{"formula": "Sr3Zn3Ga2", "sg": "Cmcm", "xc": "r2SCAN meta-GGA", "incompressibility [GPa]": 35}
{"formula": "La2GeSe", "sg": "P4/mmm, #123", "xc": "r2SCAN+rVV10", "incompressibility [GPa]": 67}